Computed values

1. LaMn2AlGaSi (P4mm): r²SCAN (remark: doubtful: it relaxed to a cell whose proportions differ from the given one's by over 8%; another spin order may be lower) magnetic moment 5.79 μB/formula unit
2. Zr31VN32 (Pm-3m): r²SCAN magnetic moment 0.00 μB/formula unit
3. CaCoSn (P4/nmm): PBEsol (remark: other calculations of this phase find no net moment) net magnetic moment per formula unit 0.56 μB
4. V2CAs (P63/mmc): optB88-vdW total spin moment 0.00 μB per formula unit
5. Sr3RuCrO7 (Amm2): PBE+U total magnetic moment per formula unit 0.19 μB
6. YCu2Ge2 (I4/mmm): PBEsol magnetic moment 0.00 μB/formula unit
7. α-MnAs (P63/mmc): PBE+D3 (remark: in its own antiferromagnetic order) total spin moment per formula unit 0.00 μB
8. Li2TmScO4 (R-3m): r²SCAN (remark: 4f moments left out) total spin moment per formula unit 0.00 μB
9. Lu2Mn7O10 (Cmc2_1): r2SCAN+U (remark: the magnetic order is undecided) magnetic moment 5.00 μB per formula unit
10. CuGaBr4 (P-42c): HSE06+D3 magnetic moment per formula unit 0.00 μB
11. Ni12Cu8Al3B6 (Fm-3m): r²SCAN total magnetic moment 0.00 μB/formula unit
12. Ce2Pt2CdPb (Cm): PBE (remark: another spin order may be lower) magnetic moment 1.33 μB per formula unit
13. SnClF (Pnma): rev-vdW-DF2 total spin moment 0.00 μB per formula unit
14. CdGa2SnAs4 (I-4): r²SCAN magnetic moment 0.00 μB/formula unit
15. Rb2LiFeF6 (P-3m1): PBE (remark: other calculations of this phase find no net moment) net magnetic moment 5.0 μB/formula unit
16. TiTa3Ru4 (Pmmm): r²SCAN magnetic moment 1.2 μB/formula unit
17. Sc2PtSi (P21/m): r²SCAN net magnetic moment 0.00 μB per formula unit
18. CsWCl5 (C2/m): r2SCAN+rVV10 magnetic moment 0.00 μB/formula unit
19. MgTa3O5 (P-1): r²SCAN total spin moment per formula unit 0.00 μB
20. NaCaBi (F-43m): r2SCAN+rVV10 net moment 0.00 μB per formula unit
21. Sr2RhIr3 (R-3m): r²SCAN net magnetic moment per formula unit 0.00 μB
22. ZrVW (Imma): r2SCAN+rVV10 (remark: the magnetic order is undecided) net moment 0.00 μB per formula unit
23. ScMnRh2 (Fm-3m): r2SCAN+rVV10 net magnetic moment 4.45 μB per formula unit
24. LuTiTaO6 (P2_1/c): r²SCAN magnetic moment 0.00 μB/formula unit
25. NiVN (P3m1): r²SCAN net magnetic moment per formula unit 0.60 μB
26. C12H8Br2CuN4 (P-1): vdW-DF-cx (remark: doubtful: the run may have ended in a false, metastable or unconverged electronic or spin state) net moment 0.00 μB/formula unit
27. ZrMn6Al3As3 (P-6m2): LDA (remark: another spin order may be lower) total magnetic moment 10.53 μB per formula unit
28. Ca2Bi10O17 (P1): r2SCAN+rVV10 magnetic moment 0.00 μB/formula unit
29. Zn3MnO4 (Pmmm): HISS total magnetic moment per formula unit 0.00 μB
30. PtNi2Cu3 (P3m1): PBEsol (remark: another spin order may be lower) magnetic moment 0.52 μB per formula unit
31. Sb8Se3 (R-3m): r2SCAN+D4 total spin moment per formula unit 0.00 μB
32. Pd2Au (I4/mmm): r²SCAN net moment 0.00 μB/formula unit